Calculated properties

When Cd4Hf3SnO12 [P-1, triclinic] is calculated with r2SCAN, the unit cell volume is 246.8 Å³ and the number of formula units Z is 1. When TiNb5Co4Ni2 [Imm2] is calculated with r2SCAN, the cell volume is 331.3 Å³ and the number of formula units Z is 2.